formula, space group, functional, result
Zr3TiSe8, R-3m, r2SCAN+rVV10, absolute value of eQV_zz/h at the titanium nucleus 9.11 MHz; highest Ti NQR frequency 1.95 MHz
C13H9BrOS, P21, r2SCAN+rVV10, absolute value of eQV_zz/h at the sulfur nucleus 26.0 MHz; highest S NQR frequency 13.2 MHz; electric field gradient (EFG) Vzz at bromine nuclei 72.2 ×10²¹ V/m²; electric field gradient asymmetry η at the bromine nucleus 0.12; absolute value of eQV_zz/h at the bromine nucleus 539 MHz; highest Br NQR frequency 270 MHz
barium lanthanum indium selenide BaLa2In2Se7, Pbam, r2SCAN+rVV10, absolute value of eQV_zz/h at the lanthanum nucleus 36.1 MHz; highest La NQR frequency 7.25 MHz; electric field gradient (EFG) Vzz at indium nuclei 6.10 ×10²¹ V/m²; electric field gradient asymmetry η at the indium nucleus 0.75; absolute value of eQV_zz/h at the indium nucleus 114 MHz; highest In NQR frequency 18.1 MHz
lanthanum copper tin nitride LaCu2SnN, Cmcm, DFT (r2SCAN), absolute value of eQV_zz/h at the nitrogen nucleus 2.23 MHz; highest N NQR frequency 1.82 MHz
TiGeO4, I-4m2, DFT (r2SCAN), absolute value of eQV_zz/h at the germanium nucleus 3.81 MHz; highest Ge NQR frequency 0.635 MHz
cesium rubidium palladium chloride CsRbPdCl4, Pmmm, r2SCAN+rVV10, absolute value of eQV_zz/h at the rubidium nucleus 6.86 MHz; highest Rb NQR frequency 3.80 MHz; electric field gradient (EFG) Vzz at chlorine nuclei 17.9 ×10²¹ V/m²; electric field gradient asymmetry η at the chlorine nucleus 0.16; absolute value of eQV_zz/h at the chlorine nucleus 35.3 MHz; highest Cl NQR frequency 17.7 MHz
vanadium cobalt rhodium germanide VCoRhGe, I-4m2, DFT (r2SCAN), absolute value of eQV_zz/h at the cobalt nucleus 1.97 MHz; highest Co NQR frequency 0.422 MHz; electric field gradient (EFG) Vzz at rhodium nuclei 1.24 ×10²¹ V/m²; electric field gradient asymmetry η at the rhodium nucleus 0.00; electric field gradient (EFG) Vzz at germanium nuclei 4.75 ×10²¹ V/m²; electric field gradient asymmetry η at the germanium nucleus 0.00
barium palladium silicide BaPdSi2, Pmmn, DFT (r2SCAN), absolute value of eQV_zz/h at the palladium nucleus 72.5 MHz; highest Pd NQR frequency 21.0 MHz; electric field gradient (EFG) Vzz at silicon nuclei 1.06 ×10²¹ V/m²; electric field gradient asymmetry η at the silicon nucleus 0.76
Pd-Pt-Zn compound Pd2Pt8Zn, C2/m, DFT (r2SCAN), absolute value of eQV_zz/h at the zinc nucleus 3.23 MHz; highest Zn NQR frequency 0.970 MHz
columbite-type MgV2O6, Pbcn, DFT (r2SCAN), absolute value of eQV_zz/h at the vanadium nucleus 5.67 MHz; highest V NQR frequency 1.19 MHz
titanium iridium germanide TiIrGe, P-62c, DFT (r2SCAN), absolute value of eQV_zz/h at the germanium nucleus 19.8 MHz; highest Ge NQR frequency 3.12 MHz
sodium lithium tantalum selenide NaLiTa2Se4, P-3m1, DFT (r2SCAN), absolute value of eQV_zz/h at the lithium nucleus 0.046 MHz; highest Li NQR frequency 0.023 MHz; electric field gradient (EFG) Vzz at tantalum nuclei -8.44 ×10²¹ V/m²; electric field gradient asymmetry η at the tantalum nucleus 0.00; absolute value of eQV_zz/h at the tantalum nucleus 647 MHz; highest Ta NQR frequency 139 MHz
sodium vanadium chloride Na2VCl6, P21/c, r2SCAN+U, absolute value of eQV_zz/h at the vanadium nucleus 11.5 MHz; highest V NQR frequency 2.46 MHz
cesium cerium zinc sulfide CsCeZnS3, Cmcm, r2SCAN+rVV10, absolute value of eQV_zz/h at the zinc nucleus 15.5 MHz; highest Zn NQR frequency 4.66 MHz
C8H10Cl2N6Zn, C2/c, r2SCAN+rVV10, absolute value of eQV_zz/h at the chlorine nucleus 21.7 MHz; highest Cl NQR frequency 10.9 MHz
TaNb4Al, C2/m, DFT (r2SCAN), absolute value of eQV_zz/h at the aluminum nucleus 2.60 MHz; highest Al NQR frequency 0.747 MHz
sodium scandium tin chloride NaScSnCl6, P-31c, r2SCAN+rVV10, absolute value of eQV_zz/h at the scandium nucleus 0.088 MHz; highest Sc NQR frequency 0.019 MHz; electric field gradient (EFG) Vzz at tin nuclei 0.47 ×10²¹ V/m²; electric field gradient asymmetry η at the tin nucleus 0.00; electric field gradient (EFG) Vzz at chlorine nuclei 8.05 ×10²¹ V/m²; electric field gradient asymmetry η at the chlorine nucleus 0.60
NSSb, P21/c, r2SCAN+rVV10, absolute value of eQV_zz/h at the nitrogen nucleus 5.63 MHz; highest N NQR frequency 4.24 MHz; electric field gradient (EFG) Vzz at sulfur nuclei -13.6 ×10²¹ V/m²; electric field gradient asymmetry η at the sulfur nucleus 0.80; absolute value of eQV_zz/h at the sulfur nucleus 22.9 MHz; highest S NQR frequency 12.6 MHz
barium strontium tin germanide BaSrSnGe, Amm2, DFT (r2SCAN), absolute value of eQV_zz/h at the germanium nucleus 59.5 MHz; highest Ge NQR frequency 9.75 MHz
AlCu2FeO7Sr2, Ima2, r2SCAN+U, absolute value of eQV_zz/h at the aluminum nucleus 9.69 MHz; highest Al NQR frequency 2.90 MHz
BaBiO6SbSr, R3, DFT (r2SCAN), absolute value of eQV_zz/h at the strontium nucleus 33.7 MHz; highest Sr NQR frequency 5.61 MHz; electric field gradient (EFG) Vzz at bismuth nuclei 1.01 ×10²¹ V/m²; electric field gradient asymmetry η at the bismuth nucleus 0.00; absolute value of eQV_zz/h at the bismuth nucleus 10.3 MHz; highest Bi NQR frequency 1.71 MHz
manganese tetraboride (MnB4), Immm, DFT (r2SCAN), absolute value of eQV_zz/h at the boron nucleus 0.947 MHz; highest B NQR frequency 0.541 MHz
Gd2(SO4)3, R-3c, DFT (r2SCAN), absolute value of eQV_zz/h at the sulfur nucleus 0.849 MHz; highest S NQR frequency 0.425 MHz
C12H8N2O4S, C2/c, r2SCAN+rVV10, absolute value of eQV_zz/h at the sulfur nucleus 36.8 MHz; highest S NQR frequency 20.5 MHz
AsO6PdSr, P312, DFT (r2SCAN), absolute value of eQV_zz/h at the arsenic nucleus 14.1 MHz; highest As NQR frequency 7.07 MHz; electric field gradient (EFG) Vzz at oxygen nuclei -9.81 ×10²¹ V/m²; electric field gradient asymmetry η at the oxygen nucleus 0.92; absolute value of eQV_zz/h at the oxygen nucleus 6.07 MHz; highest O NQR frequency 1.63 MHz
Ca-Y-Ag compound CaYAg, I4mm, DFT (r2SCAN), absolute value of eQV_zz/h at the calcium nucleus 1.34 MHz; highest Ca NQR frequency 0.288 MHz
GePb2S5Sb, Cmc21, r2SCAN+rVV10, absolute value of eQV_zz/h at the antimony nucleus 199 MHz; highest Sb NQR frequency 56.6 MHz
BaAu11Zn, C2/m, DFT (r2SCAN), absolute value of eQV_zz/h at the zinc nucleus 20.7 MHz; highest Zn NQR frequency 6.05 MHz
RbBaAsS4, P21/m, r2SCAN+rVV10, absolute value of eQV_zz/h at the barium nucleus 43.0 MHz; highest Ba NQR frequency 21.5 MHz; electric field gradient (EFG) Vzz at arsenic nuclei 3.47 ×10²¹ V/m²; electric field gradient asymmetry η at the arsenic nucleus 0.10; absolute value of eQV_zz/h at the arsenic nucleus 26.1 MHz; highest As NQR frequency 13.1 MHz
potassium calcium tin chloride KCaSnCl5, C2/c, r2SCAN+rVV10, absolute value of eQV_zz/h at the calcium nucleus 1.59 MHz; highest Ca NQR frequency 0.305 MHz; electric field gradient (EFG) Vzz at tin nuclei -6.84 ×10²¹ V/m²; electric field gradient asymmetry η at the tin nucleus 0.87
AsBiCaCdSr, Cmc21, r2SCAN+rVV10, absolute value of eQV_zz/h at the calcium nucleus 1.36 MHz; highest Ca NQR frequency 0.285 MHz; electric field gradient (EFG) Vzz at cadmium nuclei 5.88 ×10²¹ V/m²; electric field gradient asymmetry η at the cadmium nucleus 0.25; electric field gradient (EFG) Vzz at bismuth nuclei -38.2 ×10²¹ V/m²; electric field gradient asymmetry η at the bismuth nucleus 0.27
KO8P2Sb, R-3, DFT (r2SCAN), absolute value of eQV_zz/h at the antimony nucleus 13.4 MHz; highest Sb NQR frequency 4.03 MHz; electric field gradient (EFG) Vzz at phosphorus nuclei -5.76 ×10²¹ V/m²; electric field gradient asymmetry η at the phosphorus nucleus 0.00